Computed values

Formula; Method; Remark; Result
Li-terminated γ-LiAlO2-structured lithium aluminate (101) with an osmium(0001) overlayer; r2SCAN+rVV10; this method failed a lab check: a work of adhesion's change between two substrates; "interface separation energy 0.85 J/m^2; effective work of adhesion min(W_sep, 2γ_metal) 0.85 J/m^2; angle of contact 140 degrees"
tetragonal Nb5Se4(100) grown on silicon carbide (110) [F-43m]; r2SCAN+rVV10; this method failed a lab check: work of separation; work of separation per unit area 1.19 J/m^2